First-principles data

Crystal, Functional, Remark, Bulk static ε_r of the film material along the surface normal, Bulk high-frequency dielectric constant of the film material along the film normal
Fd-3m MgAl2O4(100) on P4/mmm TiAl(110), r²SCAN+rVV10, this method missed its lab check, 7.88, 2.94
bcc Mo(111) with a cubic C(111) overlayer, r²SCAN+rVV10, this method missed its lab check, 5.79, 5.79